Simulation summary

crystal  space group  case  method  remark  result
Y2RhCuAl4  Amm2  -  r2SCAN  -  electronic density of states at the Fermi level N(EF) 0.40 per eV per atom
amorphous Si37Ge10Te53  -  -  r²SCAN+rVV10  a learned potential made the glass; this method failed its lab check; its conductivities tend to be low  κAF(100 K) 0.116 W/(m K); κAF(150 K) 0.123 W/(m K); κAF(200 K) 0.127 W/(m K); κAF(250 K) 0.129 W/(m K); κAF(400 K) 0.132 W/(m K); κAF(500 K) 0.132 W/(m K)
C28H32CdO9  C2  -  r²SCAN with spin–orbit coupling  -  spin-splitting energy ΔE (VB) 0.00 meV; magnitude of the conduction-band spin splitting 0.00 meV
Li5ReO6  C2/m  missing rhenium atom  r²SCAN with HSE06 band edges  -  N_unpaired (q = -3) 0.00
Ni2InSe3  P-3m1  -  r2SCAN  -  K0 63 GPa
ordered Cs0.5Na0.5BeF3  C2/c  -  r2SCAN  -  E above hull 35 meV per atom; E_coh per atom 4.79 eV atom⁻¹; crystallographic density Dx 3.40 g/cc
MgMo3B8 (110) surface  C2/m  -  r2SCAN  -  specific surface energy 1.7 J/m^2
Ca2Zn3In  Cm  -  r2SCAN  -  free-carrier plasma energy without interband screening 4.24 eV; smallest principal Drude plasma energy ħω_p 3.40 eV; lowest plasmon energy 11.90 eV; localized surface plasmon resonance quality factor −ε1/ε2 at 633 nm 0.48; fraction of incident sunlight absorbed by an opaque specimen 35 %; fraction of daylight transmitted by a 10-nm-thick film 25 %